crystal & symmetry & theory & vib. free energy (50 K) [meV atom⁻¹] & vib. free energy (100 K) [meV atom⁻¹] & vib. free energy (200 K) [meV atom⁻¹] & vib. free energy (298 K) [meV atom⁻¹] & vib. free energy (600 K) [meV atom⁻¹] & vib. free energy (1000 K) [meV atom⁻¹] \\
\hline
In4Se3 & Pnnm & r2SCAN+rVV10 & 18 & 11 & -20 & -61 & -234 & -522 \\
rhombohedral LiHoS$_2$ (lithium holmium sulfide) & No. 166 & DFT (r2SCAN) & 35 & 32 & 16 & -11 & -136 & -360 \\
trigonal Na$_3$ScBr$_6$ (sodium scandium bromide) & No. 163 & r2SCAN+rVV10 & 21 & 14 & -13 & -52 & -215 & -491 \\
hexagonal BaSr$_2$In$_6$O$_{12}$ (barium strontium indium oxide) & No. 174 & DFT (r2SCAN) & 54 & 52 & 41 & 21 & -78 & -267 \\
orthorhombic CuGeON & No. 26 & DFT (r2SCAN) & 72 & 70 & 60 & 42 & -46 & -217 \\
BeAlSiO4(OH) & P21/c & DFT (r2SCAN) & 126 & 126 & 123 & 115 & 65 & -51 \\
tetragonal TmCrO$_4$ (thulium chromium oxide) & No. 98 & r2SCAN+U & 70 & 68 & 58 & 41 & -48 & -221 \\
Te2SeO7 & Pmn21 & r2SCAN+rVV10 & 68 & 66 & 54 & 35 & -58 & -237 \\
orthorhombic Ca$_2$CdAs$_2$ (calcium cadmium arsenide) & No. 36 & r2SCAN+rVV10 & 26 & 22 & 0.0 & -33 & -178 & -429 \\
triclinic Ca$_2$MnN$_3$ (calcium manganese nitride) & No. 2 & DFT (r2SCAN) & 66 & 65 & 56 & 39 & -48 & -218 \\
monoclinic La$_2$CuP$_2$O & No. 12 & DFT (r2SCAN) & 38 & 34 & 18 & -8 & -131 & -353 \\
rhombohedral Na$_2$MoBr$_6$ (sodium molybdenum bromide) & No. 148 & r2SCAN+U+rVV10 & 21 & 14 & -13 & -52 & -215 & -491 \\
BiPtSe & P213 & DFT (r2SCAN) & 20 & 13 & -14 & -52 & -216 & -492 \\
Zr5AlSb3 & P63/mcm & DFT (r2SCAN) & 31 & 27 & 9 & -21 & -154 & -389 \\
tetragonal KCo$_2$Se$_2$ (potassium cobalt selenide) & No. 139 & DFT (r2SCAN) & 26 & 22 & 0.0 & -33 & -178 & -429 \\
ScNiAl2 & Cmcm & DFT (r2SCAN) & 44 & 42 & 31 & 10 & -95 & -294 \\